When Mg4AuSn (R-3m) is calculated with DFT-r2SCAN, the ε′(633 nm) is -3.6 and the imaginary part of the dielectric function at 633 nm is 6.9.
We ran DFT-r2SCAN on ZrNi2P2 (No. 139) and found that its ε′(633 nm) is 0.26 and its imaginary part of the dielectric function at 633 nm is 20.
When Ti5Sn3S (No. 193) is calculated with DFT-r2SCAN, the ε′(633 nm) is 2.1 and the imaginary part of the dielectric function at 633 nm is 19.
When SrPd6Ag6 (No. 71) is calculated with DFT-r2SCAN, the ε′(633 nm) is -5.9 and the imaginary part of the dielectric function at 633 nm is 13.
When Y3NiZn (No. 69) is calculated with DFT-r2SCAN, the ε′(633 nm) is -5.1 and the imaginary part of the dielectric function at 633 nm is 16.
When Ti6RuAs2 (P-62m) is calculated with DFT-r2SCAN, the ε′(633 nm) is -3.7 and the imaginary part of the dielectric function at 633 nm is 24.
We ran DFT-r2SCAN on TiRhPdIn (No. 216) and found that its ε′(633 nm) is 6.2 and its imaginary part of the dielectric function at 633 nm is 15.
When Rh2AgZn3 (P4/mmm) is calculated with DFT-r2SCAN, the ε′(633 nm) is -4.3 and the imaginary part of the dielectric function at 633 nm is 20.
When La2Au6Si3 (No. 189) is calculated with DFT-r2SCAN, the ε′(633 nm) is -2.2 and the imaginary part of the dielectric function at 633 nm is 13.
When MgCu2Al (No. 225) is calculated with DFT-r2SCAN, the ε′(633 nm) is 9.2 and the imaginary part of the dielectric function at 633 nm is 35.
When Ba3Ag4As4 (Immm) is calculated with r2SCAN+rVV10, the ε′(633 nm) is 15 and the imaginary part of the dielectric function at 633 nm is 7.2.
We ran DFT-r2SCAN on La2YPd4Sn3 (No. 115) and found that its ε′(633 nm) is -2.0 and its imaginary part of the dielectric function at 633 nm is 12.
When Mg2Au3Ga (P-3m1) is calculated with DFT-r2SCAN, the ε′(633 nm) is -27 and the imaginary part of the dielectric function at 633 nm is 27.
We ran DFT-r2SCAN on PaIrAl (No. 189) and found that its ε′(633 nm) is 7.6 and its imaginary part of the dielectric function at 633 nm is 23.
When LaPtCuGa5 (Imm2) is calculated with DFT-r2SCAN, the ε′(633 nm) is -3.5 and the imaginary part of the dielectric function at 633 nm is 28.
We ran DFT-r2SCAN on YPtZn2 (No. 63) and found that its ε′(633 nm) is -7.6 and its imaginary part of the dielectric function at 633 nm is 14.
We ran DFT-r2SCAN on Ca5Pt2Sn (No. 140) and found that its ε′(633 nm) is -1.5 and its imaginary part of the dielectric function at 633 nm is 17.
We ran DFT-r2SCAN on Pd2Cu2Au5 (No. 2) and found that its ε′(633 nm) is -8.6 and its imaginary part of the dielectric function at 633 nm is 14.
When PtIn3 (No. 63) is calculated with DFT-r2SCAN, the ε′(633 nm) is -18 and the imaginary part of the dielectric function at 633 nm is 30.
When Y2Cd3Pb3 (No. 47) is calculated with DFT-r2SCAN, the ε′(633 nm) is -13 and the imaginary part of the dielectric function at 633 nm is 18.
We ran DFT-r2SCAN on Mg4Au3Ga (No. 123) and found that its ε′(633 nm) is -29 and its imaginary part of the dielectric function at 633 nm is 11.
We ran DFT-r2SCAN on Ca3Hf2TiAs6 (C2/m) and found that its ε′(633 nm) is 2.5 and its imaginary part of the dielectric function at 633 nm is 12.
We ran DFT-r2SCAN on Ti5InBi2 (No. 140) and found that its ε′(633 nm) is 2.1 and its imaginary part of the dielectric function at 633 nm is 15.
When Sr3Mg9Zn2 (No. 71) is calculated with DFT-r2SCAN, the ε′(633 nm) is -15 and the imaginary part of the dielectric function at 633 nm is 12.
We ran DFT-r2SCAN on Ti3NbIn2 (No. 65) and found that its ε′(633 nm) is 0.54 and its imaginary part of the dielectric function at 633 nm is 26.
We ran r2SCAN+rVV10 on Ba2MgIn2Bi4 (No. 12) and found that its ε′(633 nm) is 9.9 and its imaginary part of the dielectric function at 633 nm is 20.
We ran DFT-r2SCAN on Ba3Mg4Zn4 (Immm) and found that its ε′(633 nm) is -12 and its imaginary part of the dielectric function at 633 nm is 21.
When BaPt4Al6 (P-6m2) is calculated with DFT-r2SCAN, the ε′(633 nm) is -6.5 and the imaginary part of the dielectric function at 633 nm is 14.
When Ti3Ni2Ga3 (P-62m) is calculated with DFT-r2SCAN, the ε′(633 nm) is 1.7 and the imaginary part of the dielectric function at 633 nm is 27.
When CaMg2Ga2 (C2/m) is calculated with DFT-r2SCAN, the ε′(633 nm) is 3.3 and the imaginary part of the dielectric function at 633 nm is 27.
When Ca2PdPt4Ga3 (P-4m2) is calculated with DFT-r2SCAN, the ε′(633 nm) is -5.6 and the imaginary part of the dielectric function at 633 nm is 17.
When Sn3SbTe2 (No. 71) is calculated with r2SCAN+rVV10, the ε′(633 nm) is -23 and the imaginary part of the dielectric function at 633 nm is 35.